HfAs$_{2}$O$_{7}$ in P2$_{1}$/c, $\mathrm{Si_{As}}$ defect, atomic position 4e: 0.28, 0.69, 0.57 | r2SCAN with HSE06 band edges (remark: further charges may be stable) | 0–0 transition energy for electron capture starting from charge state 0: 4.24 eV | Franck–Condon shift for electron capture at charge 0: 1.60 eV | average phonon energy for electron capture in charge state 0: 66 meV | Huang–Rhys factor (lower bound) for electron capture in the 0 charge state: 24.4 | classical energy barrier to non-radiative electron capture by the defect in charge state 0: 1.08 eV | photoluminescence peak energy for radiative recombination of a conduction-band electron with the defect in charge state 0: 2.63 eV
InZn$_{5}$Pt$_{6}$ in Immm | r2SCAN | Pt–Zn nearest-neighbor distance: 2.63 angstrom | Pt–In nearest-neighbor distance: 2.76 angstrom
film of Y$_{2}$SiO$_{5}$(11$\bar{1}$) on Al$_{2}$Ge$_{2}$O$_{7}$(100) | r2SCAN+rVV10 | ideal work of separation (W$_{sep}$): 1.35 J/m² | shortest film–substrate distance: 1.73 angstrom | interface dipole: -1.84 eV
Ir$_{2}$Mn in I4/mmm | r2SCAN+rVV10 | cell volume per atom: 13.7 Å³ per atom
Pt$_{5}$Fe in P4/mmm | r2SCAN | DOS at the Fermi level (SOC included): 1.08 per eV per atom | atomisation energy per atom including spin-orbit effects: 5.19 eV/atom
Zr$_{2}$HfAs$_{3}$ in Immm | r2SCAN | avg. Bader vol. (Hf): 14.1 Å3 | avg. Bader vol. (Zr): 14.5 Å3 | avg. Bader vol. (As): 25.9 Å3
MgMo2O2(PO4)2 in P1 | r2SCAN+U and HSE06 (remark: signs depend on the cell's orientation) | piezoelectric coefficient e21: 0.21 C/m2 | piezoelectric coefficient e22: 0.50 C/m2 | piezoelectric coefficient e23: 0.01 C/m2 | piezoelectric coefficient e24: 0.11 C/m2 | piezoelectric coefficient e25: 0.18 C/m2 | piezoelectric coefficient e26: 0.08 C/m2
SiBr$_{2}$ in C2/c | r2SCAN+rVV10 | avg. Bader vol. (Si): 13.3 Å3 | avg. Bader vol. (Br): 41.2 Å3
film of SiO$_{2}$(100) [P4$_{1}$2$_{1}$2] on orthorhombic BaTiO$_{3}$(010) | r2SCAN+rVV10 | shortest film–substrate distance: 1.60 angstrom
MoLiO$_{2}$ in R$\bar{3}$m | r2SCAN+U | magnetic polarization J: 0.00 T | lowest energy among non-FM spin configurations, referenced to FM: -228 meV per magnetic atom
ScTl$_{9}$Te$_{6}$ in I4/m | r2SCAN+rVV10 | Sc–Te nearest-neighbor distance: 2.96 angstrom | Tl–Te nearest-neighbor distance: 3.16 angstrom
Cr$_{11}$NiS$_{16}$ in P$\bar{1}$ | r2SCAN | magnetic polarization J: 0.55 T | spin polarisation P(E$_{F}$): 100 %